Simulation summary

compound  space group  method  result
B5SbAs4  R3m  r2SCAN meta-GGA  unit cell volume (hexagonal axes, 30 atoms) 437.9 Å³
monoclinic SiGe5N8  Pm, monoclinic  DFT-LDA  unit cell volume 167.6 Å³; number of formula units Z 1
monoclinic Na2Ca2TeO6  C2/m, monoclinic  r2SCAN meta-GGA  unit cell volume (22 atoms) 318.3 Å³
CdGeBi2  I-42d  r2SCAN meta-GGA  unit cell volume 557.4 Å³; number of atoms in the cell 16; volume per atom 34.84 Å³